Simulation summary

La₆Zn₅Sn (Cmmm, #65)
functional: r2SCAN meta-GGA
Fermi-level DOS projected onto La 5d orbitals (per eV per La atom): 1.58
Fermi-level DOS projected onto La 4f orbitals (per eV per La atom): 0.15
Fermi-level DOS projected onto Zn 3d orbitals (per eV per Zn atom): 0.019
Fermi-level DOS projected onto Sn 5s orbitals (per eV per Sn atom): 0.044
Fermi-level DOS projected onto Sn 5p orbitals (per eV per Sn atom): 0.65

L10 CrPt
functional: r2SCAN meta-GGA
Fermi-level DOS projected onto Cr 3d orbitals (per eV per Cr atom): 0.59
Fermi-level DOS projected onto Pt 5d orbitals (per eV per Pt atom): 0.37

NiRhPdGa (F4̄3m, #216)
functional: r2SCAN meta-GGA
Fermi-level DOS projected onto Ni 3d orbitals (per eV per Ni atom): 2.18
Fermi-level DOS projected onto Rh 4d orbitals (per eV per Rh atom): 0.98
Fermi-level DOS projected onto Pd 4d orbitals (per eV per Pd atom): 0.39
Fermi-level DOS projected onto Ga 4s orbitals (per eV per Ga atom): 0.022
Fermi-level DOS projected onto Ga 4p orbitals (per eV per Ga atom): 0.19

Mg4Rh5In (P4/mmm)
functional: r2SCAN meta-GGA
Fermi-level DOS projected onto Rh 4d orbitals (per eV per Rh atom): 0.54
Fermi-level DOS projected onto In 5s orbitals (per eV per In atom): 0.029
Fermi-level DOS projected onto In 5p orbitals (per eV per In atom): 0.25

La3Ni4Ge4 (Immm)
functional: r2SCAN meta-GGA
Fermi-level DOS projected onto La 5d orbitals (per eV per La atom): 0.78
Fermi-level DOS projected onto La 4f orbitals (per eV per La atom): 0.082
Fermi-level DOS projected onto Ni 3d orbitals (per eV per Ni atom): 0.75
Fermi-level DOS projected onto Ge 4s orbitals (per eV per Ge atom): 0.021
Fermi-level DOS projected onto Ge 4p orbitals (per eV per Ge atom): 0.53

Mg₃RhAu₂ (P4/mmm, #123)
functional: r2SCAN meta-GGA
Fermi-level DOS projected onto Rh 4d orbitals (per eV per Rh atom): 0.38
Fermi-level DOS projected onto Au 5d orbitals (per eV per Au atom): 0.053

MnCoPt₃ (Cmcm, #63)
functional: r2SCAN meta-GGA
Fermi-level DOS projected onto Mn 3d orbitals (per eV per Mn atom): 0.28
Fermi-level DOS projected onto Co 3d orbitals (per eV per Co atom): 0.61
Fermi-level DOS projected onto Pt 5d orbitals (per eV per Pt atom): 0.35

Sr₈Ga₂Al (C2/m, #12)
functional: r2SCAN meta-GGA
Fermi-level DOS projected onto Sr 4d orbitals (per eV per Sr atom): 0.30
Fermi-level DOS projected onto Ga 4s orbitals (per eV per Ga atom): 0.008
Fermi-level DOS projected onto Ga 4p orbitals (per eV per Ga atom): 0.20
Fermi-level DOS projected onto Al 3p orbitals (per eV per Al atom): 0.27

Y₂Rh₂ZnAl (Ibam, #72)
functional: r2SCAN meta-GGA
Fermi-level DOS projected onto Y 4d orbitals (per eV per Y atom): 0.68
Fermi-level DOS projected onto Rh 4d orbitals (per eV per Rh atom): 0.35
Fermi-level DOS projected onto Zn 3d orbitals (per eV per Zn atom): 0.009
Fermi-level DOS projected onto Al 3p orbitals (per eV per Al atom): 0.61

ordered Mg₁.₅Zn₃.₅Pd (R3̄m, #166)
functional: r2SCAN meta-GGA
Fermi-level DOS projected onto Pd 4d orbitals (per eV per Pd atom): 0.21
Fermi-level DOS projected onto Zn 3d orbitals (per eV per Zn atom): 0.007

Cs4ThNp3Se8 (R-3m)
functional: r2SCAN+rVV10
Fermi-level DOS projected onto Th 6d orbitals (per eV per Th atom): 0.90
Fermi-level DOS projected onto Th 5f orbitals (per eV per Th atom): 0.23
Fermi-level DOS projected onto Np 6d orbitals (per eV per Np atom): 0.62
Fermi-level DOS projected onto Np 5f orbitals (per eV per Np atom): 0.39
Fermi-level DOS projected onto Se 4p orbitals (per eV per Se atom): 0.044

Ti₂FeCo (Fm3̄m, #225)
functional: r2SCAN meta-GGA
Fermi-level DOS projected onto Ti 3d orbitals (per eV per Ti atom): 0.41
Fermi-level DOS projected onto Fe 3d orbitals (per eV per Fe atom): 0.30
Fermi-level DOS projected onto Co 3d orbitals (per eV per Co atom): 0.18

LaCu₅Si₃ (Cmcm, #63)
functional: r2SCAN meta-GGA
Fermi-level DOS projected onto La 5d orbitals (per eV per La atom): 0.54
Fermi-level DOS projected onto La 4f orbitals (per eV per La atom): 0.14
Fermi-level DOS projected onto Cu 3d orbitals (per eV per Cu atom): 0.14
Fermi-level DOS projected onto Si 3p orbitals (per eV per Si atom): 0.51

CaCuGa (Imm2, #44)
functional: r2SCAN meta-GGA
Fermi-level DOS projected onto Ca 3d orbitals (per eV per Ca atom): 0.32
Fermi-level DOS projected onto Cu 3d orbitals (per eV per Cu atom): 0.091
Fermi-level DOS projected onto Ga 4s orbitals (per eV per Ga atom): 0.039
Fermi-level DOS projected onto Ga 4p orbitals (per eV per Ga atom): 0.62

RuRh₂Pd (R3̄m, #166)
functional: r2SCAN meta-GGA
Fermi-level DOS projected onto Ru 4d orbitals (per eV per Ru atom): 1.01
Fermi-level DOS projected onto Rh 4d orbitals (per eV per Rh atom): 0.92
Fermi-level DOS projected onto Pd 4d orbitals (per eV per Pd atom): 0.64

La₆Bi₂Sb₃Se (C2/m, #12)
functional: r2SCAN+rVV10
Fermi-level DOS projected onto Se 4p orbitals (per eV per Se atom): 0.031